Calculated properties

Mg-Pd-Zn compound MgPdZn3 (P2_1/m) by r²SCAN -> elastic constant C11 145 GPa, elastic constant C12 49.4 GPa, elastic constant C13 73.1 GPa, elastic constant C22 151 GPa, elastic constant C23 51.9 GPa, elastic constant C33 124 GPa
LiCu2UCl8 (P-1) by r²SCAN+U -> magnetisation μ0M 0.039 T